DFT results

[r²SCAN] Ca2Rh5InGe2 (space group P4/mbm): volume-normalized absorption cross section of a small nanosphere in water (400–700 nm) = 21 μm²/μm³, volume-normalized absorption cross section of a small nanosphere in water (700–1350 nm) = 5.6 μm²/μm³
[r2SCAN+rVV10] GeTaS3 (space group Pnma): volume-normalized absorption cross section of a small nanosphere in water (400–700 nm) = 18 μm²/μm³, volume-normalized absorption cross section of a small nanosphere in water (700–1350 nm) = 5.0 μm²/μm³
[r²SCAN] ScW (space group P4/nmm): volume-normalized absorption cross section of a small nanosphere in water (400–700 nm) = 14 μm²/μm³, volume-normalized absorption cross section of a small nanosphere in water (700–1350 nm) = 4.6 μm²/μm³
[r²SCAN] LaScCu10 (space group Pmmm): volume-normalized absorption cross section of a small nanosphere in water (400–700 nm) = 23 μm²/μm³, volume-normalized absorption cross section of a small nanosphere in water (700–1350 nm) = 4.3 μm²/μm³